DFT results

Q: What does EAM (force field) give for CoCu<sub>3</sub> in Pm-3m, No. 221?
A: The cell volume V (4 atoms) is 46.56 Å³.

Task: estimate the PBE result for rock-salt TiN in Fm-3m.
Answer: volume of the conventional unit cell (Z = 4) 76.90 Å³ and volume per atom 9.613 Å³

Task: estimate the r²SCAN result for LuFe<sub>3</sub>CoB in P6/mmm, No. 191.
Answer: cell volume V (12 atoms) 153.1 Å³

Task: estimate the LDA result for Mg<sub>2</sub>BeZnSe<sub>4</sub> in I-42m, No. 121.
Answer: unit cell volume 352.1 Å³, number of formula units Z 2 and volume per atom 22.01 Å³

Task: estimate the SCAN+rVV10 result for LiBiS<sub>2</sub> in R-3m, No. 166.
Answer: unit-cell volume (hexagonal axes, 12 atoms) 330.6 Å³

Task: estimate the PET-OMAD-S (machine-learned potential) result for chalcopyrite ZnGeAs<sub>2</sub> in I-42d, No. 122.
Answer: unit cell volume (16 atoms) 359.0 Å³

Q: What does r²SCAN give for LuCoC2 in Amm2?
A: The unit cell volume is 90.16 Å³ and the number of atoms in the cell is 8.

Q: What does HSE06 give for BiAs<sub>3</sub>O<sub>6</sub> in P2<sub>1</sub>, No. 4?
A: The unit cell volume is 369.8 Å³ and the number of formula units Z is 2.

Q: What does PBEsol give for Mg<sub>2</sub>ZnCd<sub>3</sub>Se<sub>6</sub> in P1, No. 1?
A: The conventional cell volume is 317.2 Å³ and the number of formula units Z is 1.

Q: What does MACE-MPA-0 (machine-learned potential) give for Pb2Hg2SeTe3 in Cm?
A: The unit-cell volume is 570.2 Å³ and the number of formula units Z is 2.

Q: What does PBEsol give for NaTiS<sub>2</sub> in R-3m, No. 166?
A: The unit cell volume (hexagonal axes) is 210.1 Å³ and the number of atoms in the cell is 12.

Q: What does PET-OMat-S (machine-learned potential) give for BaCd2Ge2 in Fmmm?
A: The volume of the conventional unit cell is 522.0 Å³ and the number of formula units Z is 4.